DFT results

1. TiAl2 on AlN(0001): r2SCAN with HSE06 band edges (remark: this method failed its lab check) electron Schottky barrier 2.74 eV, hole Schottky barrier 2.87 eV
2. cubic LaSb (100)/cubic SrTiO3 (110) interface: r2SCAN+rVV10 with HSE06 band edges (remark: this method failed a lab check: a barrier's change between two metals on one substrate) electron Schottky barrier 0.146 eV, hole Schottky barrier 3.19 eV
3. Fm-3m Ag(110) on Pnma GdScO3(001): r2SCAN+rVV10 with HSE06 band edges (remark: this method failed a lab check: a barrier's change between two metals on one substrate; 4f levels left out) electron Schottky barrier 3.89 eV, hole Schottky barrier 2.40 eV
4. Ru/Si (110) metal-semiconductor junction: r2SCAN with HSE06 band edges (remark: this method failed a lab check: a barrier's change between two nitrides or other such compounds on Si or Ge) electron Schottky barrier 0.523 eV, hole Schottky barrier 0.596 eV [experimental value: Ru on Si: Schottky barrier for electrons = 0.76 eV (300 K, n-type, highest reported value)]
5. trigonal Ni2In3 (01-11)/cubic YNiBi (110) interface: r2SCAN+rVV10 with HSE06 band edges (remark: this method failed a lab check: a barrier's change between two metals on one substrate) electron Schottky barrier 0.119 eV, hole Schottky barrier 0.0999 eV
6. hcp Er (0001)/hexagonal BeO (0001)A interface: r2SCAN+rVV10 with HSE06 band edges (remark: this method failed a lab check: a barrier's change between two metals on one substrate; 4f levels left out) electron Schottky barrier 3.42 eV, hole Schottky barrier 6.17 eV
7. RhIn/F-terminated diamond (001) metal-semiconductor junction: r2SCAN with HSE06 band edges (remark: this method failed its lab check) electron Schottky barrier 1.13 eV, hole Schottky barrier 4.16 eV
8. cubic ThN (110)/orthorhombic V2MoO8 (010) interface: r2SCAN+rVV10 with HSE06 band edges (remark: this method failed a lab check: a barrier's change between two metals on one substrate) electron Schottky barrier -0.329 eV, hole Schottky barrier 2.28 eV
9. tetragonal MnIr (110)/cubic ZnSe (110) interface: r2SCAN+rVV10 with HSE06 band edges (remark: this method failed a lab check: a barrier's change between two metals on one substrate) electron Schottky barrier 0.54 eV, hole Schottky barrier 1.81 eV
10. OsO2/AlGaN2 (10-10) metal-semiconductor junction: r2SCAN with HSE06 band edges (remark: this method failed its lab check) electron Schottky barrier 3.31 eV, hole Schottky barrier 0.87 eV
11. interface between amorphous Si0.7Sr0.3O1.7 and 4H-SiC: r2SCAN with hybrid band edges (remark: a learned potential made the glass; this method failed a lab check: barrier for electrons) conduction band offset (barrier for electrons) 2.14 eV
12. Ru (0001) coating on Zr-terminated orthorhombic perovskite-type CaZrO3 (010): r2SCAN+rVV10 with HSE06 band edges electron Schottky barrier 2.35 eV
13. CuAu-I-type MnPt (101)/TiO2 (100) [P4_2/mnm] interface: r2SCAN+rVV10 with HSE06 band edges (remark: this method failed a lab check: a barrier's change between two metals on one substrate) electron Schottky barrier 0.55 eV, hole Schottky barrier 2.82 eV
14. hexagonal NiSb (0001)/tetragonal TlInTe2 (211) interface: r2SCAN+rVV10 with HSE06 band edges (remark: this method failed a lab check: a barrier's change between two metals on one substrate) electron Schottky barrier 0.20 eV, hole Schottky barrier 0.71 eV
15. Ni on α-Ga2O3(11-20): r2SCAN with HSE06 band edges (remark: this method failed its lab check) electron Schottky barrier 1.38 eV, hole Schottky barrier 3.24 eV [experimental value: Ni on Ga2O3: Schottky barrier for electrons = 1.13 eV (film, XPS)]
16. Cu(001) on CuAlO2(01−12) (delafossite structure): r2SCAN+rVV10 with HSE06 band edges electron Schottky barrier 1.73 eV
17. Zr5Si3/Si (110) metal-semiconductor junction: r2SCAN with HSE06 band edges (remark: this method failed its lab check) electron Schottky barrier 0.31 eV, hole Schottky barrier 0.81 eV
18. body-centered cubic Mo (110)/monoclinic Bi2Se3O10 (100) interface: r2SCAN+rVV10 with HSE06 band edges (remark: this method failed a lab check: a barrier's change between two metals on one substrate) electron Schottky barrier 1.40 eV, hole Schottky barrier 3.29 eV
19. orthorhombic PtGe (011)/anosovite-type Ta3N5 (001) interface: r2SCAN+rVV10 with HSE06 band edges (remark: this method failed a lab check: a barrier's change between two metals on one substrate) electron Schottky barrier 0.33 eV, hole Schottky barrier 1.91 eV
20. ErGa3 on 4H-SiC(000-1): r2SCAN with HSE06 band edges (remark: this method failed its lab check; 4f levels left out) electron Schottky barrier 1.73 eV, hole Schottky barrier 1.40 eV
21. cubic RhSi (110)/cubic Si (110) interface: r2SCAN+rVV10 with HSE06 band edges (remark: this method failed a lab check: a barrier's change between two metals on one substrate) electron Schottky barrier 0.69 eV, hole Schottky barrier 0.43 eV [experimental value: RhSi on Si: Schottky barrier for electrons = 0.7 eV (reacted at 600 C), Schottky barrier for holes = 0.34 eV (p-type)]
22. LaZn on SiGe(110): r2SCAN with HSE06 band edges (remark: this method failed its lab check) electron Schottky barrier 0.68 eV, hole Schottky barrier 0.35 eV
23. hexagonal MoP (10-10)/orthorhombic Cu2ZnSiS4 (110) interface: r2SCAN+rVV10 with HSE06 band edges (remark: this method failed a lab check: a barrier's change between two metals on one substrate) electron Schottky barrier 1.72 eV, hole Schottky barrier 0.979 eV
24. hexagonal Zr (10-10)/tetragonal Ga2Te5 (100) interface: r2SCAN+rVV10 with HSE06 band edges (remark: this method failed a lab check: a barrier's change between two metals on one substrate) electron Schottky barrier 1.16 eV, hole Schottky barrier 0.34 eV